Computed values

GGA-PBEsol gives CoPd₆Sb (P4/mmm) (remark: another spin order may be lower) a magnetic moment per formula unit of 3.17 μB.
v2-sregTM gives Fe5Si (P-3m1) a total magnetic moment per formula unit of 9.66 μB.
HLE16 predicts that AlCrF₆ (R3̄) has a net magnetic moment of 3.00 μB/formula unit.
r²SCAN+rVV10 gives RbAuS3 (C2/c) a magnetic moment per formula unit of 0.00 μB.
r²SCAN gives KHf2N3 (P-3m1) a net magnetic moment of 0.00 μB per formula unit.
r²SCAN+rVV10 gives NaRu4P4 (P4/nmm) a magnetic moment per formula unit of 0.00 μB.
r²SCAN gives N₃O₃Sr₂W₂ (R3̄m) a net magnetic moment of 0.00 μB per formula unit.
HSE predicts that BiO₂Th₂ (I4/mmm) has a magnetic moment of 1.0 μB/formula unit.
r²SCAN+rVV10 gives Ba₃Br₄Cl₂ (P1) a net magnetic moment of 0.00 μB per formula unit.
r²SCAN predicts that Hf₇O₁₆V (Fm3̄m) (remark: the magnetic order is undecided) has a magnetic moment per formula unit of 1.00 μB.
r²SCAN+rVV10 gives Rb2YBrF4 (P4/mmm) a net magnetic moment of 0.00 μB per formula unit.
r²SCAN+U gives Mg₃MnO₄ (I4/mmm) a net moment per formula unit of 0.00 μB.
LDA gives MgMoF6 (Fm-3m) (remark: another spin order may be lower) a total spin moment per formula unit of 2.0 μB.
r²SCAN+U+rVV10 predicts that Cl₆CsMoV (P3m1) has a magnetic moment per formula unit of 0.00 μB.
r²SCAN+U gives Fe₂NbO₆Sc (P1) a magnetic moment per formula unit of 0.00 μB.
HSE predicts that C₂Li₂O₄ (P2₁/c) has a net magnetic moment of 0.00 μB per formula unit.